Simulation summary

amorphous Zr91Ta9 oxide / r²SCAN+rVV10 (remark: a learned potential made the glass) / electronic dielectric constant: 4.79 / static dielectric constant: 25.2